DFT results

tetragonal Au₃Mg (#139)
functional: DFT (PBEsol)
cell volume V: 135.2 Å³
number of formula units Z: 2

rhombohedral As₂Sb₂S₃Se₃ (#160)
functional: HSE06+D3(BJ)
conventional cell volume (hexagonal axes, 30 atoms): 668.5 Å³

tetragonal Mg₂CuAlTe₄ (#121)
functional: DFT (PBEsol)
unit-cell volume: 480.2 Å³
number of formula units Z: 2
volume per atom: 30.01 Å³

orpiment (arsenic trisulfide)
functional: PET-OMAD-S+D3(BJ) (machine-learned potential)
remark: doubtful: it relaxed to a cell whose proportions differ from the given one's by over 8%
volume of the unit cell (20 atoms): 393.9 Å³
volume per atom: 19.70 Å³

rhombohedral Li₂NbOsS₆ (#148)
functional: MACE-MPA-0 (machine-learned potential)
unit cell volume (hexagonal axes): 537.2 Å³
number of formula units Z: 3

ZrTaV2Ge2 (P4mm)
functional: r2SCAN meta-GGA
unit cell volume (Z = 1): 95.75 Å³

Ti4NiCd (P4/mmm)
functional: r2SCAN meta-GGA
conventional cell volume: 98.16 Å³
number of atoms in the cell: 6

monoclinic KCl₅ (#8)
functional: r2SCAN+rVV10
cell volume V (12 atoms): 350.5 Å³